Simulation summary

crystal, symmetry, method, result
AlBiS (aluminum bismuth sulfide), #36, vdW-DF, volume of the unit cell 355.9 Å³; number of formula units Z 4
Li3Tl3PtO8, R-3m, r2SCAN, "volume of the unit cell (hexagonal axes, Z = 3) 554.4 Å³"
In4PAsSb2, Amm2, r²SCAN+SOC, volume of the unit cell 495.7 Å³; number of formula units Z 2; volume per atom 30.98 Å³
Ge1 Lu7 Nb7 O32 W1, #3, r2SCAN, volume of the unit cell (Z = 1) 572.6 Å³
Tl2BiSbSe4, C2/m, PET-OMat-S (machine-learned potential), volume of the unit cell (Z = 2) 480.4 Å³
SrBa, Pm-3m, HSE06, volume of the unit cell 123.9 Å³; number of formula units Z 1
BST50, #123, PBEsol, volume of the unit cell (10 atoms) 121.9 Å³
SnSrHf₂O₆ (tin strontium hafnium oxide), #38, MACE-MPA-0 (machine-learned potential), volume of the unit cell (Z = 2) 289.4 Å³
TiNbGe (titanium niobium germanide), #139, PET-OMAD-S (machine-learned potential), volume of the unit cell 199.4 Å³; number of atoms in the cell 12
Ba2SrSi6, P-3m1, PBEsol, volume of the unit cell 216.0 Å³; number of atoms in the cell 9; volume per atom 24.00 Å³
Ba2ScAlO5, Imma, PBEsol, volume of the unit cell 525.6 Å³; number of formula units Z 4
Al4 As4 Cd1 Te1, #160, r2SCAN, volume of the unit cell (hexagonal axes) 746.0 Å³; number of atoms in the cell 30
VNbSi₂ (vanadium niobium silicide), #166, r2SCAN, volume of the unit cell (hexagonal axes) 187.1 Å³; number of atoms in the cell 12; volume per atom 15.59 Å³
CoTaTe₂ (cobalt tantalum telluride), #156, r2SCAN, volume of the unit cell (Z = 1) 98.60 Å³
BaAl₂As₂ (barium aluminum arsenide), #166, PBEsol, "volume of the unit cell (hexagonal axes, Z = 3) 388.1 Å³; volume per atom 25.87 Å³"
α-lead(II) fluoride, #62, PBEsol, volume of the unit cell 189.0 Å³; number of atoms in the cell 12
intermetallic TaAl₂, #225, revPBE, volume of the unit cell 250.5 Å³; number of atoms in the cell 12
H1 Na1 Nb2 O6, #146, PBEsol, volume of the unit cell (hexagonal axes) 354.8 Å³; number of formula units Z 3
K2PtZnO, I4mm, r2SCAN, volume of the unit cell (10 atoms) 267.6 Å³
CaPd₂P₂ (calcium palladium phosphide), #123, r2SCAN, volume of the unit cell 84.34 Å³; number of formula units Z 1
Ca2BiNbO6, P4/mmm, SevenNet-0 (machine-learned potential), volume of the unit cell (10 atoms) 151.2 Å³
intermetallic Cd₃Ag₂, #123, PBE, volume of the unit cell 198.5 Å³; number of atoms in the cell 10
TaNb2MoP4, P3m1, PET-OMAD-S (machine-learned potential), volume of the unit cell 120.9 Å³; number of formula units Z 1
intermetallic KIr₂Ga₂, #139, r2SCAN, volume of the unit cell 190.9 Å³; number of formula units Z 2